According to DFT-r2SCAN, Cr₄GaLiO₈ in F4̄3m has a mean atomic spin moment of chromium including its induced spin density of 2.91 μB.
At the r²SCAN+U level, Al₂MnO₈W in Cmmm shows a mean atomic spin moment of manganese including its induced spin density of 3 μB.
At the r²SCAN+U level, Mg₂MnO₄Zn in I4̄2m shows a mean atomic spin moment of manganese including its induced spin density of 5 μB.
According to DFT-r2SCAN, LuMnRbS₃ in Cmcm has a mean atomic spin moment of manganese including its induced spin density of 4.87 μB.